{"formula": "L12 AlCu3", "xc": "GGA-PBE", "remark": "doubtful: it includes the strain energy of another functional's geometry", "energy of mixing from Cu and Al in the Fm-3m structure [meV/atom]": -176.2}